## double perovskite Sr2CoTeO6 (011) surface, terminated by half a plane of Co over O, from the bulk band edges
r2SCAN+U results
surface IP: 4.80 eV

## La3YO6 (C2/m, #12), gap: HSE06, wavelength: 420, thickness: 500
an independent-particle absorption spectrum (r2SCAN, shifted to HSE06's gap) results
computed blueshift of the optical absorption onset from the electronic band gap: 0.38 eV
n(420 nm): 2.10
Δn(420 nm): 0.033

## TlAcSn2Cl8 (P-1)
r2SCAN+rVV10 results
energy above hull (E_hull): 68 meV/atom
cohesive energy: 3.71 eV atom⁻¹
ρ_calc: 4.83 g/cm3
SOC-corrected formation energy: -1.724 eV atom⁻¹

## Rb2TlZnCl5 (I4/mcm)
r2SCAN shifted to the HSE06 gap + SOC results
no(589 nm): 1.78
refractive index at 589 nm for light polarized along c: 1.82

## BaZn2AlSi (Imm2, #44)
r2SCAN results
maximum ρλ over the transport axes: 59.6 ×10⁻¹⁶ Ω m²

## AgMnInTe3 (P1, #1), -1.5% (100) biaxial strain
HSE06 results
magnetic moment: 0.00 μB/atom

## C2H10As2N2O4 (C2/c, #15), fluorine-for-oxygen substitution (F_O), Wyck. 8f, x/a = 0.16, y/b = 0.5, z/c = 0.52
r2SCAN+rVV10 with HSE06 band edges results
N_unpaired (q = +1): 0.00
N_unpaired (q = 0): 1
N_unpaired (q = -1): 0.00

## CdSiBi2 (I-42d, #122), +1% uniaxial deformation along [100]
PBEsol results
remark: without LO-TO splitting
maximum zone-center phonon frequency (no LO-TO splitting): 294 cm^-1

## Ba2NdPaAs4 (P2/m)
r2SCAN+rVV10 results
hole eff. mass (12° from [101]): 0.21 mₑ
m*h,b: 0.41 mₑ
hole eff. mass (9° from [10−1]): 0.84 mₑ

## CuAl2O4 (I4_1/amd, #141)
r2SCAN results
K0: 204 GPa

## Ag3ZnAl3 (R3m, #160)
r2SCAN results
nearest-neighbour Ag–Al distance: 2.67 angstrom
nearest-neighbour Zn–Al distance: 2.69 angstrom

## RbGaH4 (F-43m, #216), +1% (111) biaxial strain, out-of-plane dimension fixed
r2SCAN results
lowest Γ-point phonon frequency excluding acoustic modes (imaginary reported as negative): -47.99 cm^-1
orientationally averaged electronic relative permittivity εr,∞: 2.485
zero-frequency electronic refractive index (directional average): 1.577
birefringence Δn (ne − no): 0.000

## BaPdPtO6 (P312, #149)
r2SCAN results
ab-plane effective electron mass: 1.4 mₑ

## AgMn2GaTe4 (I-42m, #121)
MACE-MPA-0 (machine-learned potential) results
remark: not the ground state; without LO-TO splitting
maximum zone-center phonon frequency (no LO-TO splitting): 179 cm^-1

## CoRuO4 (Cmmm, #65)
r2SCAN results
formation energy from the elements: -1.19 eV atom⁻¹

## AgHg2GaSe4 (001) surface (I-42m, #121)
r2SCAN+rVV10 results
surface energy σ: 0.25 J/m2